| formula | symmetry | method | result |
|---|---|---|---|
| Fe2P-type Pt₂Ge | - | SevenNet-l3i5 (machine-learned potential) | unit cell volume 143.2 Å³; number of atoms in the cell 9 |
| GaFeVC | P3̄m1 | r2SCAN meta-GGA | unit cell volume (Z = 2) 89.92 Å³ |
| NpTe | Fm-3m | r2SCAN meta-GGA | unit cell volume 249.1 Å³; number of atoms in the cell 8 |
| GaIn₅La₆ | Cmmm | r2SCAN meta-GGA | unit cell volume (24 atoms) 727.4 Å³; volume per atom 30.31 Å³ |
| PbCd₄Zr₅B₈ | P3̄m1 | r2SCAN meta-GGA | unit cell volume 263.5 Å³; number of formula units Z 1 |
| In₄CdRb₂As | Pmmn | DFT (PBEsol) | unit cell volume 477.3 Å³; number of atoms in the cell 16 |
| PbTa₂SiGe₄ | P4̄2m | DFT (PBE) | unit cell volume (8 atoms) 213.7 Å³ |
| IrBa₃O₅ | Immm | DFT (PBEsol) | unit cell volume (Z = 2) 294.9 Å³ |
| CaMgS2 | Cmcm | PET-OMat-S (machine-learned potential) | unit cell volume 361.8 Å³; number of formula units Z 4 |
| LuYCl6 | R3 | r2SCAN meta-GGA | unit cell volume (hexagonal axes, Z = 3) 745.9 Å³ |
| aluminium oxide | R3̄ | r2SCAN meta-GGA | unit cell volume (hexagonal axes, 30 atoms) 267.7 Å³; volume per atom 8.922 Å³ |
| Al₂WVNb₂ | C2/m | HSE12s+SOC | unit cell volume (12 atoms) 190.4 Å³ |
| MgSn2I6 | C2/m | rev-vdW-DF2 | unit cell volume 702.2 Å³; number of atoms in the cell 18 |
| In₂Ru₃Sb₅ | I4/mmm | r2SCAN+rVV10 | unit cell volume (Z = 4) 826.0 Å³ |
| Pd2CuBi | P-6m2 | PET-MAD-S 1.6 (machine-learned potential) | unit cell volume (Z = 1) 76.27 Å³ |
| UPa₃ | I4/mmm | DFT (PBE) | unit cell volume (8 atoms) 189.4 Å³ |